Computed values

| crystal | functional | remark | result |
|---|---|---|---|
| junction between CdSe0.75S0.25 and AlSb (substrate: InAs(110)) | HSE06 + spin-orbit coupling | this method failed a lab check: barrier for electrons | conduction-band offset (AlSb minus CdSe0.75S0.25) 1.23 eV |
| junction between InAs and In0.25Ga0.75As0.3125Sb0.6875 (substrate: AlP0.25Sb0.75(001)) | HSE06 + spin-orbit coupling | - | conduction-band offset (In0.25Ga0.75As0.3125Sb0.6875 minus InAs) 0.570 eV; valence-band offset (InAs minus In0.25Ga0.75As0.3125Sb0.6875) -0.507 eV; calculated energy gap of InAs 0.315 eV; calculated energy gap of In0.25Ga0.75As0.3125Sb0.6875 0.378 eV |
| junction between Al0.6875In0.3125As and Al0.9375Ga0.0625As0.6875Sb0.3125 (substrate: InP(001)) | HSE06 + spin-orbit coupling | - | conduction-band offset (Al0.9375Ga0.0625As0.6875Sb0.3125 minus Al0.6875In0.3125As) 0.040 eV; valence-band offset (Al0.6875In0.3125As minus Al0.9375Ga0.0625As0.6875Sb0.3125) -0.225 eV; calculated energy gap of Al0.6875In0.3125As 1.709 eV; calculated energy gap of Al0.9375Ga0.0625As0.6875Sb0.3125 1.524 eV |
| AlAs0.375P0.625/GaAs0.5625P0.4375 on GaP0.8125Sb0.1875(001) | HSE06 + spin-orbit coupling | - | conduction-band offset (GaAs0.5625P0.4375 minus AlAs0.375P0.625) 0.533 eV; valence-band offset (AlAs0.375P0.625 minus GaAs0.5625P0.4375) -0.666 eV; calculated energy gap of AlAs0.375P0.625 2.046 eV; calculated energy gap of GaAs0.5625P0.4375 1.912 eV |